{"compound": "CsSbTe₄", "space_group": "P1̄", "system": "temperature: 300", "method": "Boltzmann equation in r²SCAN+rVV10", "r²SCAN+rVV10 κ_l,avg at T = 300 K [W/mK]": 0.34, "lattice thermal conductivity along the least conductive direction at 300 K (BTE, r2SCAN) [W/mK]": 0.21, "κ_ph anisotropy ratio (max/min, 300 K, r2SCAN-BTE)": 2.49, "mean ratio of phonon line width to phonon frequency at 300 K (DFT-BTE, r2SCAN) [%]": 6.46, "Wigner coherence term as a fraction of the total lattice thermal conductivity at 300 K (r2SCAN, Boltzmann transport) [%]": 30.30}